r²SCAN+U gives CuPd2O3 (Cmme) (remark: the magnetic order is undecided) a net spin moment of 0.00 Bohr magnetons per atom.
r2SCAN meta-GGA gives orthorhombic Ge3Ru2 (Pbcn) a net spin moment of 0.00 Bohr magnetons per atom.
r²SCAN+rVV10 gives cubic GePtTe (P213) a net spin moment of 0.00 Bohr magnetons per atom.
r2SCAN meta-GGA gives orthorhombic Fe6Ga6Hf (Immm) a net spin moment of 1.07 Bohr magnetons per atom.